DFT results

As measured, K4Nb6O17 (Pna21) has a band gap of 3.3 eV (approximate value). According to G0W0 and the Bethe-Salpeter equation, for the lowest exciton, which may be dark or indirect, tetrapotassium hexaniobate (Pna2<sub>1</sub>, no. 33) (on the r2SCAN structure) has a calculated optical bandgap (E<sub>g</sub>^opt) of 3.74 eV.

According to G0W0 and the Wannier-Mott model, for the lowest exciton, which may be dark or indirect, Ag<sub>2</sub>PdO<sub>2</sub> (Immm, no. 71) (on the r2SCAN structure) (remark: estimated for the indirect exciton, with the direct one at 1.61 eV, and with the binding by the Wannier–Mott model) has a calculated optical bandgap (E<sub>g</sub>^opt) of 0.81 eV.